Simulation summary

CrB-type CaSi by PBEsol → conventional cell volume (8 atoms) 184.4 Å³
hexagonal As3 Cd3 Cs1 K2 [P-62m] by HSEsol → conventional cell volume 281.4 Å³, number of formula units Z 1
tetragonal Al1 K1 O6 Si2 [I4_1/a] by r²SCAN+rVV10 → conventional cell volume 2306 Å³, number of atoms in the cell 160, volume per atom 14.41 Å³
monoclinic O6 Se2 Si1 [P2_1/c] by PBE → conventional cell volume (18 atoms) 230.9 Å³
BiSbSeTe2 [P2/m] by r²SCAN+D3(BJ) → conventional cell volume 319.9 Å³, number of atoms in the cell 10
monoclinic C1 O3 Rb2 [P2_1/c] by optB86b-vdW → conventional cell volume (24 atoms) 421.0 Å³
AgCu8 [C2/m] by PBEsol → conventional cell volume (Z = 2) 215.5 Å³, volume per atom 11.97 Å³
rhombohedral Al1 O6 Sc3 [R-3] by PBE0 → conventional cell volume (hexagonal axes) 656.4 Å³, number of formula units Z 6
RbAlAsH [P63mc] by HSEsol → conventional cell volume 181.2 Å³, number of atoms in the cell 8, volume per atom 22.65 Å³
orthorhombic Cu2CdGeS4 by HSE06 → conventional cell volume (16 atoms) 322.4 Å³, volume per atom 20.15 Å³
CsHf20HTe8 [Pm] by r²SCAN+rVV10 → conventional cell volume 828.0 Å³, number of atoms in the cell 30
cubic spinel Zn2SiO4 by LDA+U → conventional cell volume 524.9 Å³, number of formula units Z 8, volume per atom 9.374 Å³
trigonal N9 Sc5 Zn6 [P-3m1] by r²SCAN → conventional cell volume (20 atoms) 228.2 Å³, volume per atom 11.41 Å³
Li15Mg9Pd11AgSn12 [P3m1] by r²SCAN+rVV10 → conventional cell volume (Z = 1) 796.3 Å³
SnGe3 [Fmm2] by PET-OMAD-S (machine-learned potential) → conventional cell volume (16 atoms) 434.0 Å³
monoclinic Hf2 S3 Se1 [C2/m] by HSE06+D3(BJ) → conventional cell volume (24 atoms) 538.4 Å³
Heusler Co2FeSi by BEEF-vdW → conventional cell volume 180.3 Å³, number of formula units Z 4
cubic Bi3 Li1 O12 Sr4 [Im-3m] by MACE-MPA-0+D3(BJ) (machine-learned potential) → conventional cell volume (Z = 2) 587.2 Å³, volume per atom 14.68 Å³
cubic Pt3 Ru1 [Pm-3m] by PET-OMAD-S (machine-learned potential) → conventional cell volume (4 atoms) 58.23 Å³
rhombohedral Li3 S1 Sb1 Se3 [R3m] by SevenNet-0 (machine-learned potential) → conventional cell volume (hexagonal axes, 24 atoms) 767.0 Å³
cubic Cd1 Cu2 O4 [Fd-3m] by SevenNet-l3i5 (machine-learned potential) → conventional cell volume (56 atoms) 661.0 Å³, volume per atom 11.80 Å³
InZr2(PO4)3 [R-3c] by r²SCAN → conventional cell volume (hexagonal axes, 108 atoms) 1610 Å³
Sc6Cu4AlIn [I4/mmm] by r²SCAN → conventional cell volume 440.5 Å³, number of formula units Z 2
orthorhombic Ag2 Ni1 Pd6 [Fmmm] by r²SCAN → conventional cell volume 541.8 Å³, number of atoms in the cell 36
triclinic Al5 Ga1 In2 O12 [P1] by PBE → conventional cell volume (20 atoms) 221.9 Å³, volume per atom 11.09 Å³
Pt10InGa [C2/m] by PET-OMat-S (machine-learned potential) → conventional cell volume 380.2 Å³, number of formula units Z 2
ZnS [P63/mmc] by PBEsol → conventional cell volume 63.95 Å³, number of atoms in the cell 4, volume per atom 15.99 Å³
orthorhombic B1 Re1 Ta1 [Pmma] by PBE → conventional cell volume 227.3 Å³, number of formula units Z 6
cubic Mg1 N1 Sc3 [Pm-3m] by PET-OMat-S (machine-learned potential) → conventional cell volume 92.64 Å³, number of atoms in the cell 5, volume per atom 18.53 Å³
CaCoPdGe2 [I-4m2] by PET-OMat-S (machine-learned potential) → conventional cell volume (Z = 2) 179.4 Å³
tetragonal Ga1 In8 Mg2 [P4/mmm] by r²SCAN → conventional cell volume (11 atoms) 270.8 Å³
SnGeO4 [I41md] by rigid-ion Morse (force field) → conventional cell volume 256.5 Å³, number of formula units Z 4